Computed values

Ca$_{2}$C$_{2}$At (space group C2/c) was studied in SG4, where its near-Fermi-level density of states (DOS, window half-width ≈ 0.2 eV) equals 0.494 states/eV per atom.